## SnBa$_{3}$TeS$_{4}$ (space group Cmcm)
r²SCAN+rVV10 results
average second-order on-site IFC of Ba atoms: 53 N/m
average second-order on-site IFC of Sn atoms: 282 N/m
average second-order on-site IFC of Te atoms: 55 N/m
average second-order on-site IFC of S atoms: 104 N/m

## Ag$_{2}$MnB$_{2}$O$_{6}$ (space group R$\bar{3}$)
r²SCAN+U results
average second-order on-site IFC of Ag atoms: 64 N/m
average second-order on-site IFC of Mn atoms: 440 N/m
average second-order on-site IFC of B atoms: 560 N/m
average second-order on-site IFC of O atoms: 314 N/m

## chalcostibite copper antimony disulfide
r²SCAN+rVV10 results
average second-order on-site IFC of Cu atoms: 69 N/m
average second-order on-site IFC of Sb atoms: 121 N/m
average second-order on-site IFC of S atoms: 124 N/m

## low-temperature Ru$_{2}$Ge$_{3}$
r2SCAN meta-GGA results
average second-order on-site IFC of Ru atoms: 269 N/m
average second-order on-site IFC of Ge atoms: 174 N/m

## Cu2O3 (space group Fdd2)
r2SCAN meta-GGA results
average second-order on-site IFC of Cu atoms: 363 N/m
average second-order on-site IFC of O atoms: 237 N/m

## Ga$_{3}$Sr$_{3}$Ge$_{2}$SbO$_{14}$ (space group P321)
r2SCAN meta-GGA results
average second-order on-site IFC of Sr atoms: 105 N/m
average second-order on-site IFC of Ga atoms: 361 N/m
average second-order on-site IFC of Ge atoms: 609 N/m
average second-order on-site IFC of Sb atoms: 609 N/m
average second-order on-site IFC of O atoms: 249 N/m

## Zr$_{3}$Ba$_{8}$Sb$_{4}$O$_{24}$ (space group I4/mmm)
r2SCAN meta-GGA results
average second-order on-site IFC of Ba atoms: 106 N/m
average second-order on-site IFC of Zr atoms: 342 N/m
average second-order on-site IFC of Sb atoms: 571 N/m
average second-order on-site IFC of O atoms: 179 N/m

## Ag3SbSe2S2 (space group C2)
r²SCAN+rVV10 results
average second-order on-site IFC of Ag atoms: 52 N/m
average second-order on-site IFC of Sb atoms: 226 N/m
average second-order on-site IFC of Se atoms: 105 N/m
average second-order on-site IFC of S atoms: 117 N/m